First-principles data

Calculations on Ba₅RhAg₂O [Cmc2₁, #36] with r²SCAN yield an energy of formation of -0.8 eV per atom. With r²SCAN, we obtain for Mg₃Ag₂Bi [P4/mmm, #123] a plasma frequency of 6.61 eV, a rms Fermi velocity of 11.3 ×10⁵ m/s, a resistivity times mean free path of 13.3 ×10⁻¹⁶ Ω m², a lowest plasma frequency of 5.56 eV, a highest plasma frequency of 7.07 eV and a resistivity times mean free path along best axis of 12.1 ×10⁻¹⁶ Ω m².